{"compound": "B4Co4Ho", "space_group": "P42/nmc", "method": "PBE", "density [g/cm³]": 8.48, "energy above competing phases [meV/atom]": 10, "states at Fermi level [per eV per atom]": 0.66}
{"compound": "BaGeO2Te", "space_group": "Ima2", "method": "r²SCAN+rVV10", "density [g/cm³]": 5.02, "energy above competing phases [meV/atom]": 80, "cohesive energy [eV/atom]": 4.83}
{"compound": "EuN2V", "space_group": "R-3m", "method": "PBE", "density [g/cm³]": 8.25, "energy above competing phases [meV/atom]": 267, "cohesive energy [eV/atom]": 5.42, "states at Fermi level [per eV per atom]": 0.49}
{"compound": "LiN2Ta", "space_group": "Fd-3m", "method": "r2SCAN", "density [g/cm³]": 8.65, "energy above competing phases [meV/atom]": 52, "cohesive energy [eV/atom]": 6.00}
{"compound": "Be2Li3N5", "space_group": "Pc", "method": "r2SCAN", "density [g/cm³]": 1.83, "cohesive energy [eV/atom]": 4.21}
{"compound": "Co2Hf", "space_group": "P63/mmc", "method": "r2SCAN", "density [g/cm³]": 12.03, "cohesive energy [eV/atom]": 5.52, "states at Fermi level [per eV per atom]": 0.87}
{"compound": "Bi3CsS5", "space_group": "Pnma", "method": "r²SCAN+rVV10", "density [g/cm³]": 5.88, "energy above competing phases [meV/atom]": -11, "cohesive energy [eV/atom]": 3.34}
{"compound": "Cs2SrSn4", "space_group": "P21/m", "method": "r2SCAN", "density [g/cm³]": 4.57, "energy above competing phases [meV/atom]": 11, "cohesive energy [eV/atom]": 2.80}
{"compound": "LiMnFeO4", "space_group": "Imma", "method": "r²SCAN+U", "density [g/cm³]": 4.26}
{"compound": "BiLi3", "space_group": "P63/mmc", "experiment": "BiLi3 (cubic, Fm-3m): density = 4.98 g/cm³", "method": "r2SCAN", "density [g/cm³]": 4.94, "cohesive energy [eV/atom]": 2.29}
{"compound": "CeNPd", "space_group": "P4/nmm", "method": "r2SCAN", "density [g/cm³]": 7.87, "energy above competing phases [meV/atom]": 104, "cohesive energy [eV/atom]": 5.40, "states at Fermi level [per eV per atom]": 0.21}
{"compound": "NaIr2O6", "space_group": "P-31m", "method": "PBEsol", "density [g/cm³]": 7.15, "states at Fermi level [per eV per atom]": 0.32}
{"compound": "B5MnNb4", "space_group": "Cmcm", "method": "r2SCAN", "density [g/cm³]": 7.32, "energy above competing phases [meV/atom]": 34, "cohesive energy [eV/atom]": 6.73, "states at Fermi level [per eV per atom]": 0.23}
{"compound": "CoGa8Lu2", "space_group": "P4/mmm", "method": "r2SCAN", "density [g/cm³]": 8.61, "energy above competing phases [meV/atom]": -2, "cohesive energy [eV/atom]": 3.74, "states at Fermi level [per eV per atom]": 0.35}
{"compound": "LiMg6Ga", "space_group": "Amm2", "method": "r2SCAN", "density [g/cm³]": 2.21, "energy above competing phases [meV/atom]": 51, "cohesive energy [eV/atom]": 1.89, "states at Fermi level [per eV per atom]": 0.32}
{"compound": "CsLu2Se6", "space_group": "Immm", "method": "r²SCAN+rVV10", "density [g/cm³]": 6.37, "energy above competing phases [meV/atom]": 135, "cohesive energy [eV/atom]": 4.25, "states at Fermi level [per eV per atom]": 0.43}
{"compound": "Ba2BiH", "space_group": "P4/nmm", "method": "r2SCAN", "density [g/cm³]": 6.03, "energy above competing phases [meV/atom]": -40, "cohesive energy [eV/atom]": 3.20}
{"compound": "CrF7Mn", "space_group": "Imma", "method": "r²SCAN+U", "density [g/cm³]": 3.43}
{"compound": "YO(OH)", "space_group": "P21/m", "method": "r²SCAN+D4", "density [g/cm³]": 4.62, "energy above competing phases [meV/atom]": -26}
{"compound": "AsPSiZn", "space_group": "Pmm2", "method": "r2SCAN", "density [g/cm³]": 4.12, "energy above competing phases [meV/atom]": 55, "cohesive energy [eV/atom]": 3.38}
{"compound": "Co3Zn", "space_group": "Pm-3m", "method": "PBE", "density [g/cm³]": 8.69, "cohesive energy [eV/atom]": 3.97, "states at Fermi level [per eV per atom]": 1.69}
{"compound": "CrKS4Th", "space_group": "I4mm", "method": "r²SCAN+rVV10", "density [g/cm³]": 4.89, "energy above competing phases [meV/atom]": 152, "cohesive energy [eV/atom]": 4.93}
{"compound": "K4HgO3", "space_group": "C2/m", "method": "r2SCAN", "density [g/cm³]": 3.80, "energy above competing phases [meV/atom]": 50, "cohesive energy [eV/atom]": 2.68}
{"compound": "Fe13Pr6Sb", "space_group": "I4/mcm", "method": "r2SCAN", "density [g/cm³]": 7.13, "energy above competing phases [meV/atom]": 27, "states at Fermi level [per eV per atom]": 0.70}